DFT-r2SCAN predicts that the (151) surface of LaSn2 (Cmmm) (remark: on (151), N next to La, H to La and Sn) has a barrier to splitting gaseous NH3 in r2SCAN of 0.39 eV, a barrier to splitting adsorbed NH3 in r2SCAN of 1.27 eV, a transition-state energy for splitting NH3 in r2SCAN of 0.393 eV and an energy of NH3's fragments side by side in r2SCAN of -0.22 eV.